Calculated properties

the cesium barium fluoride Cs2BaF4 (No. 122) was studied in HSE, where its unit-cell volume equals 625.5 Å³, its number of formula units Z equals 4 and its volume per atom equals 22.34 Å³.
Within CHGNet 0.3.0 (machine-learned potential), Ru7Rh intermetallic (No. 38) is found to have a unit-cell volume of 223.7 Å³ and a number of atoms in the cell of 16.
Within PET-OMat-S (machine-learned potential), the magnesium cadmium telluride Mg3CdTe4 (No. 215) is found to have a unit-cell volume of 280.0 Å³ and a number of formula units Z of 1.
CuAu-ordered InGaP2 was studied in PBE+D3(BJ), where its unit-cell volume equals 92.57 Å³, its number of atoms in the cell equals 4 and its volume per atom equals 23.14 Å³.
WMoN2 (P3m1) was studied in GGA-PBE, where its unit-cell volume equals 81.42 Å³ and its number of formula units Z equals 2.
Within r²SCAN, Hf2BeAl3 intermetallic (No. 194) is found to have a unit-cell volume (12 atoms) of 193.3 Å³.
Within GGA-PBEsol, Co3Cu2AgIn2 intermetallic (No. 160) is found to have a unit-cell volume (hexagonal axes, 24 atoms) of 325.5 Å³.
the gallium aluminum nitride Ga3AlN4 (No. 8) was studied in LDA, where its unit-cell volume equals 173.0 Å³, its number of atoms in the cell equals 16 and its volume per atom equals 10.81 Å³.
Rb2TeCl4Br2 (No. 139) was studied in HSE, where its unit-cell volume equals 607.0 Å³ and its number of atoms in the cell equals 18.
KBaTa2O6 (Fm-3m) was studied in r²SCAN, where its unit-cell volume (40 atoms) equals 530.2 Å³.
Within CHGNet 0.3.0 (machine-learned potential), beta-tin-type InSb (I-4m2) is found to have a unit-cell volume of 114.4 Å³ and a number of formula units Z of 2.
Within revTPSS, B2 TiRu (Pm-3m) is found to have a unit-cell volume of 28.48 Å³ and a number of atoms in the cell of 2.
Within LDA, alpha-SnO (No. 129) is found to have a unit-cell volume of 66.63 Å³, a number of atoms in the cell of 4 and a volume per atom of 16.66 Å³.
Co3SiGe2 (No. 164) was studied in r²SCAN (remark: doubtful), where its unit-cell volume (Z = 1) equals 70.01 Å³.
TiRuRhIn intermetallic (No. 216) was studied in GGA-PBEsol, where its unit-cell volume (16 atoms) equals 241.9 Å³.
the indium gallium nitride InGaN2 (No. 31) was studied in MACE-MPA-0+D3(BJ) (machine-learned potential), where its unit-cell volume (8 atoms) equals 107.1 Å³.
FeB-type LaSi (Pnma) was studied in vdW-DF2, where its unit-cell volume equals 220.8 Å³ and its number of atoms in the cell equals 8.
Within r2SCAN+U, the lutetium bismuth molybdenum oxide Lu3BiMo2O12 (No. 13) is found to have a unit-cell volume (Z = 2) of 442.4 Å³.
Within r2SCAN+rVV10, Ba8RhP3Cl4 (No. 166) is found to have a unit-cell volume (hexagonal axes) of 1640 Å³ and a number of formula units Z of 3.
Within r²SCAN, rhombohedral NiF3 (No. 167) is found to have a unit-cell volume (hexagonal axes) of 255.6 Å³, a number of formula units Z of 6 and a volume per atom of 10.65 Å³.
the calcium yttrium phosphide Ca2YP (No. 59) was studied in r²SCAN, where its unit-cell volume equals 537.6 Å³ and its number of atoms in the cell equals 16.
Within rSCAN, GeBi2Se2Te2 (No. 166) is found to have a unit-cell volume (hexagonal axes) of 606.5 Å³ and a number of formula units Z of 3.
Within SG4, the copper palladium antimonide CuPd6Sb2 (No. 189) is found to have a unit-cell volume (9 atoms) of 141.2 Å³.
Within LAK, LiBeP (Pnma) is found to have a unit-cell volume (Z = 4) of 149.9 Å³.
Cr2SnGe3 (Amm2) was studied in optB88-vdW, where its unit-cell volume equals 188.1 Å³ and its number of formula units Z equals 2.
Sc3Cu2In intermetallic (No. 123) was studied in r²SCAN, where its unit-cell volume (6 atoms) equals 112.5 Å³.
Within r2SCAN+rVV10, Ga3O3N (No. 166) is found to have a unit-cell volume (hexagonal axes) of 429.7 Å³, a number of formula units Z of 6 and a volume per atom of 10.23 Å³.
Within r2SCAN+rVV10, the sodium copper vanadium selenide NaCu2VSe4 (No. 9) is found to have a unit-cell volume (Z = 4) of 754.9 Å³.
PdTeS (No. 29) was studied in GGA-PBEsol, where its unit-cell volume equals 255.4 Å³ and its number of atoms in the cell equals 12.
PbMn3(CO3)4 (No. 155) was studied in r2SCAN+U, where its unit-cell volume (hexagonal axes, 60 atoms) equals 689.4 Å³ and its volume per atom equals 11.49 Å³.
MgBeGe2As4 (No. 82) was studied in rSCAN, where its unit-cell volume equals 355.3 Å³ and its number of atoms in the cell equals 16.
Within LDA, B6N5As (P-62m) is found to have a unit-cell volume of 120.3 Å³ and a number of atoms in the cell of 12.